Simulation summary

r2SCAN+rVV10 predicts that CsRbCd2Sb2 (space group P-3m1) has a Pugh ratio (K/G) of 1.50, a speed of sound (longitudinal) of 3.07 km/s, a sound velocity vT (shear mode) of 1.82 km/s, an average acoustic velocity of 2.02 km/s, a Debye temperature TD of 179 K and a κph,min of 0.33 W/(m·K).